When RbHg2S2Br (P21/m) is calculated with r2SCAN+rVV10, the magnitude of the Br quadrupole coupling constant is 26.2 MHz and the highest zero-field quadrupole resonance frequency of the Br nuclei is 14.3 MHz. When BiInZn (F-43m, no. 216) is calculated with r2SCAN+rVV10, the normalized first moment of the occupied Bi 6s projected density of states about EF is -11.03 eV, the occupation n_6p per Bi atom is 3.5 and the normalized first moment of the occupied Bi 6p projected density of states about EF is -3.18 eV.